First-principles data

Na<sub>3</sub>AuS<sub>2</sub> [R-3c, #167] by r²SCAN => highest polar longitudinal optical phonon frequency 380 1/cm
Pd2AsSe [P21/c] by r2SCAN+rVV10 (remark: doubtful: it includes the strain energy of another functional's geometry) => formation energy -0.3 eV atom⁻¹
ZrCu<sub>2</sub>Zn<sub>9</sub> [I4<sub>1</sub>/amd, #141] by r²SCAN => formation energy -0.2 eV atom⁻¹
La<sub>3</sub>Y<sub>9</sub>Sc<sub>7</sub>Ga<sub>12</sub>SbO<sub>48</sub> [R3, #146], element: O by HSE06, with a core hole => HSE06 site-to-site O 1s BE range (max − min) 0.54 eV